Calculated properties

Within r2SCAN + spin-orbit coupling, orthorhombic Co3Ni2Rh (No. 70) is found to have a Ni orbital moment for magnetization along the b axis of 0.038 μB and an orbital magnetic moment of nickel with spins along c of 0.045 μB.
Within r2SCAN + spin-orbit coupling, CoRh9Pt2 (P4/mmm) is found to have an orbital magnetic moment of cobalt with spins along c of 0.058 μB, an orbital magnetic moment of platinum with spins along c of -0.003 μB and a platinum orbital moment m_orb for S ∥ a of -0.013 μB.
Within r2SCAN + spin-orbit coupling, tetragonal MnNiRuZn (No. 99) is found to have an orbital magnetic moment of manganese with spins along c of 0.029 μB, an orbital magnetic moment of nickel with spins along c of 0.036 μB and a nickel orbital moment m_orb for S ∥ a of 0.033 μB.
Within r2SCAN + spin-orbit coupling, orthorhombic Cs2MnNiS4 (No. 70) is found to have a Ni orbital moment for magnetization along the b axis of 0.072 μB and an orbital magnetic moment of nickel with spins along c of 0.069 μB.
Within r2SCAN + spin-orbit coupling, tetragonal Cr2Nb3Ru (No. 123) is found to have an orbital magnetic moment of ruthenium with spins along c of 0.005 μB and a ruthenium orbital moment m_orb for S ∥ a of 0.005 μB.
Within r2SCAN + spin-orbit coupling, orthorhombic FeScV (No. 74) is found to have a scandium orbital moment m_orb for S ∥ a of -0.002 μB, a vanadium orbital moment m_orb for S ∥ a of -0.018 μB, an orbital magnetic moment of scandium with spins along c of -0.002 μB and an orbital magnetic moment of vanadium with spins along c of -0.017 μB.
Within r2SCAN + spin-orbit coupling, orthorhombic FeIrSc (No. 74) is found to have an iron orbital moment m_orb for S ∥ a of 0.088 μB and an orbital magnetic moment of iron with spins along c of 0.074 μB.
Within r2SCAN + spin-orbit coupling, Hf4MnCu (P4/mmm) is found to have an orbital magnetic moment of manganese with spins along c of -0.067 μB and a manganese orbital moment m_orb for S ∥ a of -0.038 μB.